Computed values

r²SCAN + spin-orbit coupling gives Fe6GeSi (P4/mmm) a magnetic anisotropy constant of 1.00 MJ/m³, a magnetic anisotropy energy of 0.097 meV per magnetic atom, a magnetic anisotropy field of 1.4 T, a magnetic hardness parameter of 0.63, a bound on the energy product of 639 kJ/m³ and a spin magnetisation of 1.79 T.
r²SCAN + spin-orbit coupling gives MnFe3Si4 (R3) a magnetic anisotropy constant of 0.20 MJ/m³, a magnetic anisotropy energy of 0.028 meV per magnetic atom, a magnetic anisotropy field of 0.76 T, a magnetic hardness parameter of 0.75, a bound on the energy product of 91 kJ/m³ and a spin magnetisation of 0.68 T.
r²SCAN + spin-orbit coupling predicts that Zr3Cr2Mn7 (R-3m) has a magnetic anisotropy constant of -1.92 MJ/m³, a magnetic anisotropy energy of -0.26 meV per magnetic atom and a spin magnetisation of 0.40 T.
r²SCAN + spin-orbit coupling predicts that Cs2TcBr6 (Fm-3m) has a magnetic anisotropy constant of 0.0040 MJ/m³.